When Ca8N4Se [F-43m] is calculated with hybrid DFT (HSE06), the cell length a is 10.62 Å, the density ρ is 2.524 g/cc, the mean nearest-neighbour distance is 2.481 Å and the average distance from Ca to its 3 nearest neighbors is 2.466 Å. We ran hybrid DFT (HSE06) on an O monovacancy (VO) in WO3 [Pbcm, orthorhombic] (4d site at (0.5, 0.74, 0.25)) (remark: further charges may be stable; The perfect crystal gains by a distortion that a defect or a carrier set off in another calculation, so it is probably unstable at 0 K, and these numbers are for the undistorted form) and found that its ε(1+/2+) − E_v is 2.80 eV, its E_c − ε(1+/2+) is 0.02 eV, its ε(0/1+) − E_v is 2.82 eV and its E_c − ε(0/1+) is 0.00 eV. We ran r²SCAN+rVV10 on Hg3BeTe4 [P-43m, cubic] and found that its calculated bandgap is 0.52 eV. Experimentally, NaIO3 (orthorhombic, Pnma) has a refractive index of 1.58 (at 589 nm, least principal value). When NaIO3 [R3m, rhombohedral] is calculated with AM05, the direction-averaged optical dielectric constant is 3.381, the direction-averaged n(0) is 1.839 and the double refraction (n_e − n_o) is -0.100. We ran DFT (r2SCAN) on a neutral O vacancy in Ti4ON3 [Pm-3m] (O-rich) and found that its formation energy before relaxation is 4.72 eV and its net magnetic moment change Δμ is 0.0 μ_B. When PbCeI6 [C2/c, monoclinic] is calculated with r²SCAN+rVV10, the average net Bader charge per Pb atom is 1.00 e, the average net Bader charge per Ce atom is 1.85 e and the average net Bader charge per I atom is -0.47 e. We ran HSE06+SOC on holes in BaCdPF [P4/nmm] and found that its thermoelectric power at 300 K and a carrier density of 1e+18 cm⁻³ is 580 μV/K, its thermoelectric power at 300 K and a carrier density of 1e+19 cm⁻³ is 384 μV/K, its thermoelectric power at 300 K and a carrier density of 1e+20 cm⁻³ is 200 μV/K and its thermoelectric power at 300 K and a carrier density of 1e+21 cm⁻³ is 45 μV/K. When SrSnSe2 [P4/mmm, tetragonal] is calculated with r²SCAN+rVV10, the DOS(E_F) (with SOC) is 0.001 per eV per atom. When Zr2S3Te [P3m1, trigonal] is calculated with vdW-DF-C09, the N(E) within ~0.2 eV of E_F is 0.255 states/eV per atom. We ran DFT-LDA on Ga3AlPAs3 [R3m, rhombohedral] (remark: doubtful: the result may owe much to the strain of another method's geometry) and found that its calculated E_g (direct) is 0.719 eV. We ran hybrid DFT (HSE06) on Cl replacing O (ClO) (6-fold site) in Na4NpO5 [I4/m, tetragonal] (1 out of 15) (remark: doubtful) and found that its calculated largest gap near E_F is 1.344 eV. We ran DFT (r2SCAN) on La3NiInS7 [P6_3, hexagonal] and found that its specific heat capacity at 300 K is 0.345 J/g·K. When Rb2Ag2SeTe [P-6m2] (-2% biaxial strain in the (10-10) plane) is calculated with ωB97X, the calculated E_g (direct) is 4.737 eV. We ran DFT (r2SCAN) on Ni3WB4 [Cm, monoclinic] and found that its average volume per atom is 8.7 A^3/atom. When Ag3InBr2F6 [C2/m, monoclinic] is calculated with DFT (r2SCAN), the average volume per atom is 17.8 A^3/atom. When ScGeSe3 [Cmc2_1, orthorhombic] (biaxial ε_∥ = -0.5%, (010) plane) is calculated with rVV10, the N(E) within ~0.2 eV of E_F is 0.337 states/eV per atom, the E_strain is 0.399 meV atom⁻¹ and the avg. in-plane stress (+ = tension) is -0.505 GPa.